When SrPdZn3 (Cmcm) is calculated with r²SCAN, the ⟨q_Bader⟩(Sr) is 1.40 e, the ⟨q_Bader⟩(Pd) is -1.02 e and the ⟨q_Bader⟩(Zn) is -0.13 e.
We ran r²SCAN on ZrTa2 (Fd-3m) and found that its ⟨q_Bader⟩(Zr) is 1.26 e and its ⟨q_Bader⟩(Ta) is -0.63 e.